Task: estimate the DFT (r2SCAN) result for orthorhombic rubidium phosphate (space group Pnma).
Answer: energy above hull 0.0 meV/atom, cohesive energy 4.48 eV/atom and density 3.83 g/cm³

Task: estimate the DFT (r2SCAN) result for monoclinic Bi2Mg8Pt (space group C2/m).
Answer: unscreened plasma energy of free electrons 3.71 eV, least unscreened plasma energy over polarisations 2.73 eV, lowest plasmon 12.04 eV, sunlight absorbed by an opaque piece 41 %, daylight through a 10 nm film 21 % and width of hyperbolic range 0.00 eV

Task: estimate the r2SCAN+rVV10 shifted to the HSE06 gap result for Sr2Cu2Cl7 (space group C2/m).
Answer: refractive index at 589 nm (at 11° from a) 0.00, refractive index at 589 nm (along b) 1.70 and refractive index at 589 nm (at 19° from c) 1.75

Q: What does r2SCAN+rVV10 give for monoclinic I5SbSr4 (space group C2/m)?
A: The energy above hull is 8 meV/atom, the cohesive energy is 3.59 eV/atom, the density is 4.24 g/cm³ and the formation energy with spin-orbit coupling is -1.793 eV/atom.

Task: estimate the hybrid DFT (HSE06) result for an O interstitial in non-crystalline ScO (atomic ratio Sc:O = 40:60) (average over sites) (remark: this method missed its lab check; a learned potential made the glass; only 1 of 6 sites gave a value).
Answer: vertical level above valence band (charge 0 to +1) -0.39 eV, vertical level below conduction band (charge 0 to +1) 5.71 eV, vertical level above valence band (charge 0 to -1) 5.76 eV, vertical level below conduction band (charge 0 to -1) -0.25 eV, vertical level above valence band (charge -1 to 0) 0.00 eV and vertical level below conduction band (charge -1 to 0) 5.59 eV

Task: estimate the AM05 result for cubic ordered NiSn1.25Ge0.75 (space group P-43m).
Answer: energy of mixing from NiSn2 and NiGe2 in the Fm-3m structure 35.24 meV/atom

Task: estimate the r2SCAN + spin-orbit coupling result for p-type carriers in triclinic Nb3S5 (space group P1) (remark: The undoped crystal's own electrons and holes change the coefficient by 10 μV/K or more up to 10²⁰ per cm³ at 300 K, up to 10²⁰ at 600 K and up to 10²¹ at 900 K, and the second set's often at heavier doping and lower temperature too. Those values hang on the overlap, and on giving electrons and holes the same relaxation time. r2SCAN can close a real gap. HSE06 gives these bands no gap).
Answer: Seebeck coefficient at 300 K (doping 1e+18 per cm³) 6 μV/K, Seebeck coefficient at 300 K (doping 1e+19 per cm³) 13 μV/K, Seebeck coefficient at 300 K (doping 1e+20 per cm³) 64 μV/K and Seebeck coefficient at 300 K (doping 1e+21 per cm³) 30 μV/K

Q: What does r2SCAN+rVV10 give for trigonal Cl6LiOsRb (space group P312)?
A: The electron density of states mass is 8.7 m_e, the effective density of conduction states at 300 K is 6.4e+20 per cm³, the distance to the next conduction band of its spin is 0.01 eV, the distance to the conduction bottom of the other spin is 1.90 eV, the hole mass is 6.9 m_e and the hole density of states mass is 4.9 m_e.

Task: estimate the DFT (r2SCAN) result for orthorhombic AlAu4Ca (space group Cmcm).
Answer: formation energy -0.5 eV per atom

Q: What does DFT (r2SCAN) give for monoclinic CoFeSb4 (space group P2/m)?
A: The mean Bader charge (Fe) is 0.02 e, the mean Bader charge (Co) is -0.11 e and the mean Bader charge (Sb) is 0.02 e.

Task: estimate the r2SCAN+rVV10 result for monoclinic Se6Sn2Ti (space group C2/m).
Answer: mean Bader basin volume (Ti) 9.9 Å³, mean Bader basin volume (Sn) 16.3 Å³ and mean Bader basin volume (Se) 31.1 Å³

Q: What does r2SCAN+U give for trigonal Ba3Mn2O9Pu (space group P-3m1)?
A: The electrons per atom (filled shells, Pu 5f) is 4.8, the band centre from the Fermi level (filled shells, Pu 5f) is -2.18 eV, the electrons per atom (filled shells, O 2p) is 5.0 and the band centre from the Fermi level (filled shells, O 2p) is -2.85 eV.

Task: estimate the r2SCAN+rVV10 result for non-crystalline SiO2-PbO (33.3 mol% PbO, balance SiO2) (remark: a learned potential made the glass).
Answer: mean Born charge (O) -1.86 e, mean Born charge (Pb) 2.70 e and mean Born charge (Si) 3.33 e

Task: estimate the DFT-PBEsol result for Cd substituting for In in SrIr2In2 (space group I4/mmm) (1 in 10).
Answer: density of states within about 0.4 eV of the Fermi level 0.514 states/eV per atom

Task: estimate the r2SCAN+rVV10 result for monoclinic ordered TlI0.4Br0.6 (space group C2/m).
Answer: electron density of states mass 0.33 m_e, effective density of conduction states at 300 K 4.8e+18 per cm³, distance to the next conduction band 1.03 eV, hole mass 0.57 m_e, hole density of states mass 0.87 m_e and effective density of valence states at 300 K 2.1e+19 per cm³

Q: What does hybrid DFT (HSE06) give for trigonal ordered Cs0.5K0.5Te0.5Se0.5 (space group P3m1)?
A: The theoretical band gap is 1.6 eV.

Q: What does mBJ give for BaAl2O4 (space group P6322)?
A: The electron effective mass is 0.52 electron masses.

Task: estimate the r2SCAN+rVV10 result for a 4H SiC(10-10)/ZnSiN2(100) junction, fit 2.
Answer: work of separation 2.94 J/m², shortest distance across 1.63 Å and interface dipole -0.590 eV

Task: estimate the DFT (r2SCAN) result for tetragonal FePdPtRh (space group I-4m2).
Answer: magnetisation 1.06 T and spin polarisation at Fermi level -29 %

Q: What does r2SCAN+rVV10 give for trigonal AsI2Th2 (space group P-3m1)?
A: The wavelength (dip in reflectance) is 480 nm and the reflectance (dip in reflectance) is 12 %.

Task: estimate the DFT (r2SCAN) result for a neutral Ge-on-P antisite defect in tetragonal germanium phosphide (32-atom supercell, Ge-rich conditions).
Answer: formation energy 0.7 eV

Task: estimate the r2SCAN+rVV10 result for a NaCl(100)/KI(110) junction, fit 2.
Answer: work of separation 0.237 J/m², shortest distance across 3.12 Å and interface dipole 0.161 eV

Q: What does DFT-PBEsol give for tetragonal GeS5Sr4 (space group I4) (pressurized to 2 GPa)?
A: The lowest optical phonon at the zone centre (negative if imaginary) is 58.65 cm⁻¹.

Q: What does DFT (r2SCAN) give for Dy2Pt7In16 (space group Cmmm)?
A: The nearest neighbours (Pt–In) is 2.73 Å and the nearest neighbours (Dy–Pt) is 3.17 Å.

Task: estimate the r2SCAN+U result for Mg2Fe3O8 (space group C2/m).
Answer: theoretical band gap 0.0 eV

Q: What does r2SCAN+rVV10 give for an Au(111)/tetragonal HfO2(001) junction (remark: this method failed a lab check: work of separation)?
A: The work of separation is 0.679 J/m².

Q: What does r2SCAN+rVV10 give for triclinic Br6InRb (space group P1)?
A: The quadrupole coupling size (In) is 45.9 MHz and the highest NQR line (In) is 7.59 MHz.

Q: What does PET-MAD-S 1.6+D3(BJ) (machine-learned potential) give for a two-dimensional crystal of trigonal BrPoSb (space group P3m1) (4 layers thick)?
A: The cleavage energy is 0.5 J/m².

Task: estimate the DFT-PBEsol result for tetragonal Ag2Cl5FSn (space group I4mm).
Answer: formation energy -0.9 eV per atom

Q: What does r2SCAN+rVV10 give for non-crystalline titanium bismuth oxide (Bi/(Ti+Bi) = 0.09) (remark: a learned potential made the glass)?
A: The harmonic heat capacity (100 K) is 0.215 J/(g K), the harmonic heat capacity (150 K) is 0.345 J/(g K), the harmonic heat capacity (200 K) is 0.448 J/(g K), the harmonic heat capacity (250 K) is 0.525 J/(g K), the harmonic heat capacity (300 K) is 0.582 J/(g K) and the harmonic heat capacity (400 K) is 0.656 J/(g K).

Q: What does r2SCAN+rVV10 give for triclinic C38H34N6O2 (space group P-1)?
A: The electron mass (at 3° from b) is 0.97 m_e and the electron mass (at 3° from the normal to the bc plane) is 34 m_e.

Task: estimate the r2SCAN + spin-orbit coupling result for electron transport in orthorhombic O4PdZn2 (space group Imma) (remark: The undoped crystal's own electrons and holes change the coefficient by 10 μV/K or more up to 10¹⁸ per cm³ at 300 K, up to 10¹⁹ at 600 K and up to 10²⁰ at 900 K, and the second set's often at heavier doping and lower temperature too. Those values hang on the gap, and on giving electrons and holes the same relaxation time. r2SCAN usually makes a gap too narrow. HSE06 gives these bands a gap of 1.53 eV).
Answer: highest power factor over relaxation time (with a coefficient of at least 100 microvolt per K, 300 K) 15 ×10¹⁰ W/(m K² s)